Calculated properties

r2SCAN meta-GGA run on V2WPt8 (C2/m) finished: resistivity times mean free path along worst axis = 40.3 ×10⁻¹⁶ Ω m²
dielectric-dependent PBE0 run on a-P0.9Al0.1O2.4 on top of GaN (remark: a learned potential made the glass) finished: computed insulator gap = 9.35 eV
r2SCAN meta-GGA run on jeppeite (K2Ti6O13) (C2/m), (100) surface finished: surface ionization energy = 6.0 eV
r²SCAN with HSE06 band edges run on Cu3PSe4 (I-42m), Cu vacancy, site 2a at 0 0 0, in the growth that favours it most finished: formation energy with Fermi level in mid gap = -0.26 eV
r²SCAN+rVV10 run on C16H36Cu2F12N6O4P2 (P-1) finished: nearest neighbours (N–H) = 1.02 Å, nearest neighbours (H–C) = 1.09 Å, nearest neighbours (C–O) = 1.23 Å, nearest neighbours (P–F) = 1.61 Å, nearest neighbours (Cu–O) = 1.99 Å
r2SCAN meta-GGA run on Y2Pd4AlSn (P-3m1) finished: states at the Fermi level per eV per atom of its element (Y 4d) = 0.67, states at the Fermi level per eV per atom of its element (Pd 4d) = 0.18, states at the Fermi level per eV per atom of its element (Al 3p) = 0.97, states at the Fermi level per eV per atom of its element (Sn 5s) = 0.034, states at the Fermi level per eV per atom of its element (Sn 5p) = 0.72
r2SCAN meta-GGA run on Mg2Ag3Ga2 (C2/m) finished: absorption of a small sphere in water (400 to 700 nm) = 12 μm²/μm³, absorption of a small sphere in water (700 to 1350 nm) = 4.8 μm²/μm³
r²SCAN+U run on CuMgMn3O8 (C2/m) finished: energy above hull = 64 meV/atom, density = 4.43 g/cm³
r²SCAN and HSE06 run on NaLiYb2F8 (Cmcm) finished: strongest infrared line = 322 cm-1, strongest infrared line's intensity = 304 km/mol, total infrared intensity = 3127 km/mol, highest polar longitudinal frequency = 598 cm-1
r²SCAN+rVV10 run on KTlHgSnTe4 (I222), 300 K finished: lattice thermal conductivity = 0.36 W/(m K), isotopically pure lattice thermal conductivity = 0.37 W/(m K), lattice thermal conductivity in 100 nm grains = 0.31 W/(m K), lattice thermal diffusivity = 0.29 mm²/s, isochoric heat capacity = 1.24 MJ/(m³ K), heat capacity weighted anharmonic linewidth percent of frequency = 6.1
r2SCAN meta-GGA run on B2Al4P5As (P3m1), +1.5% biaxial strain in (0001), no Poisson relaxation finished: energy relative to the unstrained cell = 5.458 meV/atom, mean in-plane stress, positive in tension = 3.138 GPa
r²SCAN with HSE06 band edges run on pectolite (NaCa2Si3O8(OH)), P_Si, Wyckoff position 2i (0.36, 0.76, 0.55), at the chemical potential limit that most favours the defect finished: formation energy with Fermi level in mid gap = 1.07 eV
r²SCAN+U run on Ca2ScCrO6 (P21/c) finished: elastic constant (C44) = 103 GPa, elastic constant (C55) = 89.2 GPa, elastic constant (C66) = 99.2 GPa, elastic constant (C15) = -0.1 GPa, elastic constant (C25) = 6.9 GPa, elastic constant (C35) = -15.1 GPa
r²SCAN with HSE06 band edges run on Ca3VN3 (Cmcm), C_N, 8g (0.19, 0.62, 0.25) finished: emission width at 300 K (electron capture at charge 0) = 0.36 eV
r2SCAN meta-GGA run on ordered W0.5Mo0.5 (P4/nmm), (001) facet, outermost layer a half-occupied layer of Mo, subsurface WMo finished: work function = 2.9 eV
r²SCAN, for the best-conducting or the mean polarisation run on beta-Ta (P42/mnm) finished: energy of the lowest plasmon for the best-conducting or the mean polarisation = 21.83 eV
r2SCAN meta-GGA run on alpha-quartz silicon dioxide, neutral V_O, at the O-rich extreme finished: unrelaxed formation energy = 6.76 eV, change of net moment = 0.0 μB
r²SCAN with HSE06 band edges run on AgMnO4 (P21/c), Cd on Ag's site (remark: further charges may be stable) finished: transition level above valence band (+1/0) = 1.23 eV
r2SCAN meta-GGA run on Ag14InSb (Amm2) finished: states at the Fermi level per eV per atom of its element (Ag 4d) = 0.035, states at the Fermi level per eV per atom of its element (In 5s) = 0.13, states at the Fermi level per eV per atom of its element (In 5p) = 0.39, states at the Fermi level per eV per atom of its element (Sb 5s) = 0.066, states at the Fermi level per eV per atom of its element (Sb 5p) = 0.39
r²SCAN+rVV10 run on C36H36N2O3Zn (C2) finished: mean Bader charge (N) = -1.27 e, mean Bader charge (H) = 0.04 e, mean Bader charge (Zn) = 1.29 e, mean Bader charge (C) = 0.10 e, mean Bader charge (O) = -1.20 e
r2SCAN meta-GGA run on KCoHfSe3 (P21/m) finished: distance to the next valence band of its spin = 0.29 eV
r2SCAN meta-GGA run on TaAs (I41md) finished: elastic constant (C11) = 316 GPa, elastic constant (C12) = 155 GPa, elastic constant (C13) = 125 GPa, elastic constant (C33) = 263 GPa, elastic constant (C44) = 99.3 GPa, elastic constant (C66) = 185 GPa
r²SCAN+rVV10 run on SrTa4S8 (P-1) finished: shear modulus = 39.7 GPa, Young's modulus = 98.8 GPa, Poisson ratio = 0.25, density = 6.79 g/cm³, hydrostatic bulk modulus = 56.7 GPa, universal anisotropy index = 2.5
r²SCAN+rVV10 run on Sr2MgBiP (Cmc21) finished: bulk over shear modulus = 1.53, longitudinal sound speed = 3.91 km/s, transverse sound speed = 2.31 km/s, mean sound speed = 2.56 km/s, Debye temperature = 244 K, minimum lattice thermal conductivity = 0.49 W/(m K)
r²SCAN+rVV10 shifted to the HSE06 gap run on LiTlSe2 (I-42d) finished: refractive index at long wavelengths = 2.66, electronic permittivity = 7.09, refractive index at 589 nm = 3.15, birefringence at long wavelengths = 0.018, birefringence at 589 nm = 0.047, onset of direct absorption at 1 per μm = 1.71 eV
r²SCAN+U run on Ga7RhMo8O32 (Fmm2) finished: volume = 11 Å³ per atom
r²SCAN+rVV10 shifted to the HSE06 gap run on Cs4LaPm3Se8 (R-3m) finished: refractive index at 589 nm (across c) = 2.48, refractive index at 589 nm (along c) = 2.35
r2SCAN meta-GGA run on Ag3ClF4 (Cc) finished: effective density of valence states at 300 K = 1.4e+20 per cm³, distance to the next valence band of its spin = 0.00 eV, distance to the valence top of the other spin = 0.05 eV
r2SCAN meta-GGA run on YHfCu2 (P4/mmm) finished: mean interband ε2 from 800 to 2500 nm = 29
rVV10 run on CdAt2 (P42/nmc) finished: lowest optical phonon at the zone centre (negative if imaginary) = 18.61 cm⁻¹
r²SCAN+rVV10 run on In2GeSe4 (C2/m), (110) facet, outermost layer Se, subsurface In finished: outer atoms move out from slab middle (Se) = 0.03 Å
r²SCAN+rVV10 run on BaFeSi (Cmcm) (remark: elastically unstable) finished: density = 4.35 g/cm³